Simulation summary

crystal	symmetry	method	average nearest-neighbor distance around Se (CN = 3) [Å]	average nearest-neighbor distance around Te (CN = 3) [Å]
In3GaTe3Se	Pm	r2SCAN+D3(BJ)	2.619	2.803